Simulation summary

r2SCAN+rVV10 gives K2CaThS4 in P2/m an electron DOS effective mass of 1.0 m_e, an effective density of states in the conduction band at 300 K of 2.6e+19 cm^-3, a CB1–CB2 separation of 0.93 eV, a mh of 1.8 m_e, a valence-band density-of-states effective mass of 2.3 m_e and an effective valence band density of states (300 K) of 8.8e+19 cm^-3.

r²SCAN gives K4Np3O12Sr in No. 229 an electron DOS effective mass of 5.7 m_e, an effective density of states in the conduction band at 300 K of 3.4e+20 cm^-3, a spacing of the two lowest conduction bands in the spin channel of the CBM of 0.00 eV, a valence-band density-of-states effective mass of 49 m_e, an effective valence band density of states (300 K) of 8.5e+21 cm^-3 and a spacing between the uppermost valence band and the next one of like spin of 0.00 eV.

r2SCAN+U gives BiMn2O6Sn in No. 1 an electron DOS effective mass of 6.5 m_e, an effective density of states in the conduction band at 300 K of 4.2e+20 cm^-3, a spacing of the two lowest conduction bands in the spin channel of the CBM of 1.27 eV, a mh of 7.9 m_e, a valence-band density-of-states effective mass of 12 m_e and an effective valence band density of states (300 K) of 9.8e+20 cm^-3.

r2SCAN+U gives NiO12Ra4Re2 in No. 166 an electron DOS effective mass of 5.3 m_e, an effective density of states in the conduction band at 300 K of 3.1e+20 cm^-3, a spacing of the two lowest conduction bands in the spin channel of the CBM of 0.05 eV, a ΔE from CBM to opposite-spin CBM of 0.01 eV, a mh of 3.3 m_e and a valence-band density-of-states effective mass of 8.9 m_e.

r²SCAN gives B2NbO6Rb in No. 31 an electron DOS effective mass of 1.3 m_e, an effective density of states in the conduction band at 300 K of 3.7e+19 cm^-3, a CB1–CB2 separation of 0.23 eV, a mh of 2.3 m_e, a valence-band density-of-states effective mass of 5.5 m_e and an effective valence band density of states (300 K) of 3.3e+20 cm^-3.

r²SCAN predicts that F6KRh in No. 166 has an electron DOS effective mass of 17 m_e, an effective density of states in the conduction band at 300 K of 1.7e+21 cm^-3, a spacing of the two lowest conduction bands in the spin channel of the CBM of 0.00 eV, a valence-band density-of-states effective mass of 29 m_e, an effective valence band density of states (300 K) of 3.9e+21 cm^-3 and a spacing between the uppermost valence band and the next one of like spin of 0.52 eV.

r²SCAN predicts that AcCs3O8V2 in No. 164 has an electron DOS effective mass of 2.3 m_e, an effective density of states in the conduction band at 300 K of 8.7e+19 cm^-3, a CB1–CB2 separation of 0.00 eV, a mh of 8.8 m_e, a valence-band density-of-states effective mass of 21 m_e and an effective valence band density of states (300 K) of 2.4e+21 cm^-3.

r²SCAN predicts that FeP4 in No. 15 has an electron DOS effective mass of 1.1 m_e, an effective density of states in the conduction band at 300 K of 3e+19 cm^-3, a CB1–CB2 separation of 0.01 eV, a mh of 1.3 m_e, a valence-band density-of-states effective mass of 2.3 m_e and an effective valence band density of states (300 K) of 8.9e+19 cm^-3.